First-principles data

When Mg2PN3 (space group Cmc21) is calculated with r2SCAN meta-GGA, the NLO coefficient d_powder is 1.07 pm/V, the max. d_SHG (all polarizations parallel) is 1.46 pm/V and the Miller coefficient is 0.041 pm/V.
When K3Na2LiTeO6 (space group Cc) is calculated with r2SCAN meta-GGA, the NLO coefficient d_powder is 0.32 pm/V, the max. d_SHG (all polarizations parallel) is 0.64 pm/V and the Miller coefficient is 0.055 pm/V.
We ran r2SCAN meta-GGA on titanium ruthenium telluride (TiRuTe) (space group F-43m) and found that its NLO coefficient d_powder is 27.1 pm/V, its max. d_SHG (all polarizations parallel) is 37.1 pm/V, its index of refraction (n) is 4.147 and its Miller coefficient is 0.006 pm/V.
We ran r2SCAN meta-GGA on ordered Sn0.75Ge0.25Se (space group Pm) and found that its NLO coefficient d_powder is 73.5 pm/V, its max. d_SHG (all polarizations parallel) is 127 pm/V and its Miller coefficient is 0.029 pm/V.
When ZnIn2GeO6 (space group R3) is calculated with r2SCAN meta-GGA, the NLO coefficient d_powder is 1.62 pm/V, the max. d_SHG (all polarizations parallel) is 2.40 pm/V and the Miller coefficient is 0.045 pm/V.
When BaAu2SiSe4 (space group I222) is calculated with r2SCAN meta-GGA, the NLO coefficient d_powder is 10.7 pm/V, the max. d_SHG (all polarizations parallel) is 14.7 pm/V and the Miller coefficient is 0.054 pm/V.
When barium tantalum oxide (Ba5Ta2O10) (space group Cmc2_1) is calculated with r2SCAN meta-GGA, the NLO coefficient d_powder is 1.21 pm/V, the max. d_SHG (all polarizations parallel) is 1.71 pm/V and the Miller coefficient is 0.048 pm/V.
When SiSe (space group Cmc2_1) is calculated with r2SCAN meta-GGA, the NLO coefficient d_powder is 582 pm/V, the max. d_SHG (all polarizations parallel) is 1350 pm/V and the Miller coefficient is 1.984 pm/V.
We ran r2SCAN meta-GGA on Al2SnTe (space group I-42d) and found that its NLO coefficient d_powder is 88.2 pm/V, its max. d_SHG (all polarizations parallel) is 121 pm/V and its Miller coefficient is 0.079 pm/V.
We ran r2SCAN meta-GGA on Ag5PS4Cl2 (space group Amm2) and found that its NLO coefficient d_powder is 5.72 pm/V, its max. d_SHG (all polarizations parallel) is 9.45 pm/V and its Miller coefficient is 0.055 pm/V.
When CaGeSe2 (space group Pm) is calculated with r2SCAN meta-GGA, the NLO coefficient d_powder is 348 pm/V, the max. d_SHG (all polarizations parallel) is 611 pm/V and the Miller coefficient is 0.373 pm/V.
We ran r2SCAN meta-GGA on ordered ZnTe0.5Se0.5 (space group P-4m2) and found that its NLO coefficient d_powder is 29.3 pm/V, its max. d_SHG (all polarizations parallel) is 40.0 pm/V and its Miller coefficient is 0.124 pm/V.